DFT results

When CaCoZn₃ (Cmcm, No. 63) is calculated with r2SCAN, the nearest neighbours (Co–Co) is 2.45 Å, the nearest neighbours (Co–Zn) is 2.47 Å and the nearest neighbours (Ca–Zn) is 2.99 Å.
We ran r2SCAN+rVV10 on C₅H₆N₂OS (P2₁/c, No. 14) and found that its nearest neighbours (H–N) is 1.03 Å, its nearest neighbours (C–H) is 1.08 Å, its nearest neighbours (C–O) is 1.24 Å, its nearest neighbours (C–N) is 1.35 Å, its nearest neighbours (C–C) is 1.36 Å and its nearest neighbours (C–S) is 1.67 Å.
We ran r2SCAN on Zr₁₀NiSnSb₄ (I422, No. 97) and found that its nearest neighbours (Ni–Sn) is 2.77 Å, its nearest neighbours (Zr–Zr) is 2.77 Å, its nearest neighbours (Zr–Ni) is 2.88 Å and its nearest neighbours (Zr–Sb) is 2.92 Å.
When Ba₂CoRuO₆ (I4/mmm, No. 139) is calculated with r2SCAN+U, the nearest neighbours (Ru–O) is 1.94 Å, the nearest neighbours (Co–O) is 1.98 Å and the nearest neighbours (Ba–O) is 2.83 Å.